Computed values

## TlNpPuO6 (C2/m, #12)
r2SCAN+U results
first-neighbor distance r(Np–O): 1.90 Å
first-neighbor distance r(Pu–O): 2.05 Å
first-neighbor distance r(Tl–O): 2.54 Å

## SrNi5P3 (Cmcm, #63)
r2SCAN meta-GGA results
single-crystal elastic constant C11: 259 GPa
single-crystal elastic constant C12: 77.9 GPa
single-crystal elastic constant C13: 116 GPa
single-crystal elastic constant C22: 298 GPa
single-crystal elastic constant C23: 98.0 GPa
single-crystal elastic constant C33: 256 GPa